| formula | symmetry | method | photon energy hν at the 1 per micron onset of direct absorption [eV] | theoretical energy difference ΔE (absorption onset minus band gap) [eV] | photon energy hν at the 10 per micron onset of direct absorption [eV] | absorption coefficient at 589 nm from direct transitions [per μm] | ideal solar conversion efficiency of a 0.5 micron thick PV cell without phonon-assisted absorption [%] |
|---|---|---|---|---|---|---|---|
| TlLaSiS4 | P21 | r2SCAN+rVV10 shifted to the HSE06 gap | 3.70 | 0.27 | 4.18 | 0.00 | 0.7 |